First-principles data

When orthorhombic BaO2 (Pnma) is calculated with HSE, the calculated smallest direct band-gap energy E_g,dir is 5.17 eV and the calculated SOC-corrected band gap is 5.12 eV.
When a Se monovacancy (VSe) in trigonal Mg2TeSe (P3m1) (growth conditions giving the lowest defect formation energy) is calculated with r²SCAN+rVV10 with HSE06 band edges, the formation energy E_f of the defect with charge +2 for a Fermi level at the top of the valence band is -1.15 eV, the formation energy E_f of the defect with charge +1 for a Fermi level at the top of the valence band is 0.39 eV, the formation energy E_f of the defect with charge 0 for a Fermi level at the top of the valence band is 1.64 eV, the formation energy E_f of the defect with charge -1 for a Fermi level at the top of the valence band is 4.36 eV and the formation energy E_f of the defect with charge -2 for a Fermi level at the top of the valence band is 7.60 eV.